Zr2CoCu [Fm-3m]
functional: DFT-r2SCAN
Re(ε) at 633 nm: -0.85
ε_2 at 633 nm: 14